With r²SCAN+U+rVV10, we obtain for Cl9CsW3 (P-3) (T = 300 K) a lattice thermal conductivity (kL) of 0.65 W m-1 K-1, a κL (isotopically pure) of 0.66 W m-1 K-1, a lattice thermal conductivity at a crystallite size of 100 nm of 0.53 W m-1 K-1, a thermal diffusivity α (lattice only) of 0.42 mm²/s, a CV/V of 1.53 MJ/(m³ K) and an anharmonic phonon linewidth as a percentage of phonon frequency (weighted by heat capacity) of 1.7.

With r2SCAN, we obtain for AlGeHSr (P3m1) (T = 300 K) a lattice thermal conductivity (kL) of 8.9 W m-1 K-1, a κL (isotopically pure) of 9.3 W m-1 K-1, a lattice thermal conductivity at a crystallite size of 100 nm of 6.1 W m-1 K-1, a thermal diffusivity α (lattice only) of 5.5 mm²/s, a CV/V of 1.60 MJ/(m³ K) and an anharmonic phonon linewidth as a percentage of phonon frequency (weighted by heat capacity) of 0.80.

With r²SCAN+U, we obtain for BiNiO3 (P-1) (T = 600 K) a κL,a of 1.9 W m-1 K-1, a κph ∥ b of 1.7 W m-1 K-1 and a lattice thermal conductivity along the c axis of 1.7 W m-1 K-1.

Calculations on Al2CaS2Se2 (Cccm) (T = 600 K) with r2SCAN yield a κL,a of 1.8 W m-1 K-1, a κph ∥ b of 0.74 W m-1 K-1 and a lattice thermal conductivity along the c axis of 0.60 W m-1 K-1.

With r2SCAN, we obtain for BiO6TaZr (P-31c) (T = 300 K) a κL,a of 1.6 W m-1 K-1, a κph ∥ b of 1.6 W m-1 K-1 and a lattice thermal conductivity along the c axis of 1.4 W m-1 K-1.

With r2SCAN, we obtain for A15 AlMo3 (T = 600 K) (remark: metallic, and in good metals electrons carry most of the heat; by r2SCAN, their part is 34 W/(m K) at 300 K; the lattice part leaves out scattering by electrons, so may be too high) a lattice thermal conductivity (kL) of 27 W m-1 K-1, a κL (isotopically pure) of 33 W m-1 K-1, a lattice thermal conductivity at a crystallite size of 100 nm of 15 W m-1 K-1, a thermal diffusivity α (lattice only) of 10 mm²/s, a CV/V of 2.66 MJ/(m³ K) and an anharmonic phonon linewidth as a percentage of phonon frequency (weighted by heat capacity) of 0.78.

With r²SCAN+rVV10, we obtain for CdInPSe (R3m) (T = 300 K) a κL,a of 10 W m-1 K-1, a κph ∥ b of 10 W m-1 K-1 and a lattice thermal conductivity along the c axis of 8.7 W m-1 K-1.

With r2SCAN, we obtain for ordered In0.25Al0.75BO3 (R32) (T = 600 K) a lattice thermal conductivity (kL) of 5.4 W m-1 K-1, a κL (isotopically pure) of 5.4 W m-1 K-1, a lattice thermal conductivity at a crystallite size of 100 nm of 4.5 W m-1 K-1, a thermal diffusivity α (lattice only) of 1.4 mm²/s, a CV/V of 3.89 MJ/(m³ K) and an anharmonic phonon linewidth as a percentage of phonon frequency (weighted by heat capacity) of 2.5.